According to r²SCAN on a learned potential's paths, interstitial magnesium diffusion in Mg3Al2 [P4_132, No. 213] (path: the easiest that leads in all three directions) has a migration barrier in all three directions of 0.08 eV.

According to hybrid DFT (HSE06), an oxygen substitutional on phosphorus (O_P) in indium phosphide has a net spin moment (charge +1) of 0 μB and a net spin moment (charge 0) of 1 μB.

According to PBEsol+DMFT, MgMnIn4Se8 [R3m, No. 160] (remark: not the ground state) has a largest lasting moment of a d shell in the paramagnet of 4.437 μB and a largest instantaneous moment of a d shell of 4.484 μB.

According to SevenNet-0 (machine-learned potential), VCrNi8 [P4/m] (+2.4% biaxial strain in the (001) plane) (remark: without LO-TO splitting) has a highest zone-center phonon frequency of 283 cm⁻¹.

According to DFT (r2SCAN), Na9LaSi4S12 [C2, No. 5] has a formation energy of -1.35 eV per atom.

At the r²SCAN with spin–orbit coupling level, C3H6AuIN2S [P21/c] shows a valence spin splitting of 0.00 meV, a valence spin splitting coefficient α of 0.00 eV Å, a conduction spin splitting of 0.00 meV and a conduction spin splitting coefficient α of 0.00 eV Å.

According to DFT (r2SCAN), BaCu3Si2 [C2/m, No. 12] has a mean Bader basin volume (Ba) of 25.7 Å³, a mean Bader basin volume (Cu) of 14.1 Å³ and a mean Bader basin volume (Si) of 19.4 Å³.

At the r²SCAN+rVV10 with HSE06 band edges level, half-Heusler YPtSb(100) contacted by hexagonal Zr(0001) (remark: this method failed a lab check: a barrier's change between two metals on one substrate) shows an electron barrier of 0.70 eV and a hole barrier of -0.06 eV.

According to DFT (r2SCAN), AgCrTiSe4 [Ima2] has a mean electron effective mass of 0.96 electron masses.

At the DFT (r2SCAN) level, Ga2GeO5 (110) [Pnnm, No. 58] (terminated by 2 O, with half a layer of Ga2Ge2O2 and O beneath) shows a surface energy of 0.69 J/m².

According to N12, the (11-20) surface of SrZnOTe [P63mc] (10.4 Å film) has a surface ionization energy of 4.39 eV.

At the DFT (r2SCAN) level, Ca4YZn5 [P4/mmm] shows a mean Bader charge (Ca) of 1.29 e, a mean Bader charge (Y) of 1.48 e and a mean Bader charge (Zn) of -1.33 e.